AgCu2 in #139; DFT-PBEsol; elastic stiffness coefficient c13 138.3 GPa; elastic stiffness coefficient c33 151.9 GPa; elastic stiffness coefficient c44 80.71 GPa; isotropic Poisson ratio (VRH) 0.374; polycrystalline longitudinal elastic wave velocity v_l 4.479 km s⁻¹; transverse sound velocity v_t of the polycrystalline aggregate 2.012 km s⁻¹
LiNaRb2S2 in #115; DFT-PBEsol; elastic stiffness coefficient c13 19.13 GPa; elastic stiffness coefficient c33 38.56 GPa; elastic stiffness coefficient c44 11.52 GPa; isotropic Poisson ratio (VRH) 0.281; polycrystalline longitudinal elastic wave velocity v_l 3.888 km s⁻¹; transverse sound velocity v_t of the polycrystalline aggregate 2.146 km s⁻¹
AuCoS2 in R-3m; DFT-r2SCAN; elastic stiffness coefficient c13 73.24 GPa; elastic stiffness coefficient c33 368.7 GPa; elastic stiffness coefficient c44 25.85 GPa; isotropic Poisson ratio (VRH) 0.318; polycrystalline longitudinal elastic wave velocity v_l 4.803 km s⁻¹; transverse sound velocity v_t of the polycrystalline aggregate 2.479 km s⁻¹